[DFT-HSE06] Sc0.25Al0.75N (P6_3mc, No. 186), randomly substituted solid solution: calculated band gap in the presence of spin-orbit coupling = 4.92 eV